Computed values

## Sr$_2$OsH$_6$ (Fm-3m)
r2SCAN+rVV10 results
net magnetic moment μ: 0.00 μB/atom

## Li$_2$Eu$_2$Te$_3$ (R-3m)
PBE results
net magnetic moment μ: 2.00 μB/atom

## RhC$_4$N$_3$ (Fmmm)
r2SCAN+rVV10 results
mass per unit volume: 2.88 g/cm3
energy relative to competing phases: 596 meV per atom
cohesive energy (E$_{coh}$): 5.80 eV atom⁻¹

## NaBaSb$_6$ (Fm-3m)
PBEsol results
mass per unit volume: 6.66 g/cm3
electronic density of states at the Fermi level N(E$_F$): 0.60 per eV per atom

## Li3PH2 (R3c)
r2SCAN results
mass per unit volume: 1.37 g/cm3
energy relative to competing phases: 61 meV per atom
cohesive energy (E$_{coh}$): 2.60 eV atom⁻¹

## dihafnium sulfide (P6$_3$/mmc)
r2SCAN+D4 results
mass per unit volume: 11.32 g/cm3
energy relative to competing phases: 118 meV per atom
electronic density of states at the Fermi level N(E$_F$): 0.79 per eV per atom
measured: density = 11 g/cm³ (x-ray)

## 1T-lithium titanium disulfide
r2SCAN results
net magnetic moment μ: 0.22 μB/atom

## K$_2$Sc$_2$Se$_3$S (P2$_1$/m)
r2SCAN+rVV10, with polar phonons by Feynman's polaron results
large-polaron mass m$_{pol}$ (holes): 0.683 mₑ

## KH$_2$SI (Pmma)
rev-vdW-DF2 results
mass per unit volume: 2.25 g/cm3
energy relative to competing phases: 33 meV per atom

## L12 Mg$_3$In (Pm-3m)
r2SCAN results
E$_f$: -0.11 eV atom⁻¹

## AgBe3ScS5 (R3m)
r2SCAN results
average volume per atom: 16.8 A^3/atom

## NbP5O15 (P1)
r2SCAN results
remark: without LO-TO splitting
highest-frequency Γ mode without LO–TO splitting: 1361 cm^-1